DFT results

r²SCAN+rVV10 gives amorphous germanium-tellurium (34 at.% Ge and 66 at.% Te) (remark: a learned potential made the glass; this method failed its lab check; its conductivities tend to be low) a 600 K thermal conductivity by the Allen-Feldman (AF) method of 0.140 W/mK. r²SCAN+rVV10 gives a-Hf₂₀Mg₂₀O₆₀ (remark: a learned potential made the glass; this method failed its lab check; its conductivities tend to be low) a 600 K thermal conductivity by the Allen-Feldman (AF) method of 1.05 W/mK.